r²SCAN0 gives vacancy-ordered double perovskite Cs2TeI6 a formation energy from the elements of -1.0 eV/atom.
r2SCAN meta-GGA gives SrNiRhAl5 [Imm2] a worst-axis resistivity scaling figure of merit ρ_0 × λ of 20.9 ×10⁻¹⁶ Ω m².
r2SCAN meta-GGA predicts that Y2Ni7P4 [Pmn2_1] has a density of states at the Fermi level of 0.54 per eV per atom.
r2SCAN meta-GGA predicts that Ag2CdSnSe4 [P-42m] has a formation energy from the elements of -0.4 eV/atom. In experiments on Ag2CdSnSe4 (orthorhombic, Cmc21), the formation enthalpy is -300.8 kJ/mol (298 K, EMF).
r2SCAN meta-GGA predicts that Zn5S2Se2Te [R3m] (+3% biaxial strain in the (10-10) plane, other dimensions held) has a lowest optical phonon frequency at Γ (imaginary shown as negative) of 37.25 cm⁻¹.
r²SCAN+rVV10 gives KRuP [P4/nmm] a ρ of 3.50 g/cm3, an energy above the lowest-energy combination of other phases of -51 meV atom⁻¹, an energy of cohesion of 4.36 eV/atom and a density of states at the Fermi level of 0.34 per eV per atom.
PBEsol+DMFT predicts that LaCo2SiN [Cmcm] has a largest long-lived d-shell local moment in the paramagnetic state of 0.408 Bohr magnetons, a largest instantaneous d-shell moment m_inst of 1.516 Bohr magnetons and a mass enhancement m*/m of 1.620.
HSE06 hybrid DFT predicts that Y4SnTe2Se [P2/m] has a calculated band gap in the presence of spin-orbit coupling of 0.00 eV.
r²SCAN+rVV10 predicts that Nd3NS3 [Pnma] has an atomic volume of 23 Å3/atom.
r2SCAN meta-GGA gives Mg3Zr2Cu4 [P-3m1] a shear modulus G of 47.9 GPa, a modulus of elasticity of 123 GPa, a Poisson ratio of 0.28, a ρ of 5.65 g/cm3, a bulk modulus of 94.3 GPa and a universal anisotropy factor A_U of 0.67.
SOGGA gives BaLaTe2 [R-3m] a lowest optical phonon frequency at Γ (imaginary shown as negative) of 88.34 cm⁻¹.
r²SCAN with HSE06 band edges gives the Cl_{O} defect in K2Zn(H2P2O7)2·2H2O [P-1] (site 2i at 0.05 0.21 0.77, in the growth that favours it most) a defect formation energy of the +1 charge state for E_F at the valence band edge of -2.06 eV and a defect formation energy of the -1 charge state for E_F at the valence band edge of 6.21 eV.
HISS predicts that Sr3NbSn2O9 [P-3m1] (remark: doubtful: a missing or small moment may come from starting with too little spin, or none) has a calculated electronic band gap of 0.0 eV.
r²SCAN+rVV10 gives Rb3SrCa2Cl9 [P-3m1] an average electron effective mass of 0.45 m_0.
r2SCAN meta-GGA gives Ca5Ag4Au [P4/mmm] a position of the reflectivity dip of 710 nm and a reflectance at the dip of 61 %.
GGA-PBEsol gives a (100) film of Hf2TaSi2 (about 14 Å thick (on the ordered crystal's own axes), with Zr for the outermost Hf) a density of electronic states g(E) within roughly 0.2 eV on either side of the Fermi level of 0.737 states/eV per atom.